{"compound": "Sc6Mg2N", "space_group": "Fm-3m", "system": "(111) surface", "method": "r2SCAN meta-GGA", "electron work function [eV]": 4.0}
{"compound": "Ga3MnY2 (10-10) surface", "space_group": "P6_3/mmc", "system": "9.5 Å film", "method": "DFT (PBEsol)", "electron work function [eV]": 3.1}
{"compound": "HfTa6Mo2", "space_group": "C2/m", "system": "(001) surface, 9.4 Å film", "method": "HSE06 hybrid DFT", "electron work function [eV]": 3.8}
{"compound": "YbAu2Si2", "space_group": "I4/mmm", "system": "(101) surface, ending in Au over Si", "method": "r2SCAN meta-GGA", "electron work function [eV]": 4.9}
{"compound": "GeNb8 (010) surface", "space_group": "Fmmm", "system": "9.7 Å film", "method": "HSE06 hybrid DFT", "electron work function [eV]": 4.0}
{"compound": "Si10Ta2W3 (20-1) surface", "space_group": "C2/m", "method": "r2SCAN meta-GGA", "electron work function [eV]": 4.4}
{"compound": "YNiAl3", "space_group": "Pnma", "system": "(101) surface, ending in Al over Al and Y", "method": "r2SCAN meta-GGA", "electron work function [eV]": 3.8}
{"compound": "Hf2Ti3Ge4", "space_group": "P21/c", "system": "(010) surface, 6.8 Å film", "method": "HSE06 hybrid DFT", "electron work function [eV]": 3.3}
{"compound": "La5SiTe4 (100) surface", "space_group": "I4/m", "system": "10.0 Å film", "method": "r²SCAN+SOC", "electron work function [eV]": 2.7}
{"compound": "LaRh3Si2", "space_group": "Imma", "system": "(010) surface, ending in Si over 2 Rh", "method": "r2SCAN meta-GGA", "electron work function [eV]": 4.8}
{"compound": "AgTi2 (100) surface", "space_group": "I4/mmm", "system": "7.3 Å film", "method": "r2SCAN meta-GGA", "electron work function [eV]": 3.5}
{"compound": "Ca3Ga2Pt4 (110) surface", "space_group": "C2/m", "system": "7.8 Å film", "method": "HSEsol", "electron work function [eV]": 3.4}